{"compound": "monoclinic Zn2Sn2Sb3As", "space_group": "C2, monoclinic", "method": "r2SCAN+rVV10", "gap slope with pressure [meV/GPa]": 84.1, "theoretical gap slope with log volume [eV]": -4.46, "theoretical least direct gap slope with log volume [eV]": -4.46, "hydrostatic bulk modulus [GPa]": 53.0}